Computed values

1. CuNiSc₂C (space group P4/mmm): DFT-r2SCAN Sc 3d PDOS at EF (states/eV/Sc atom) 0.67, Ni 3d PDOS at EF (states/eV/Ni atom) 0.72, Cu 3d PDOS at EF (states/eV/Cu atom) 0.054, C 2p PDOS at EF (states/eV/C atom) 0.30
2. AlRhCa (space group Pbcm): DFT-r2SCAN Ca 3d PDOS at EF (states/eV/Ca atom) 0.31, Rh 4d PDOS at EF (states/eV/Rh atom) 0.44, Al 3p PDOS at EF (states/eV/Al atom) 0.55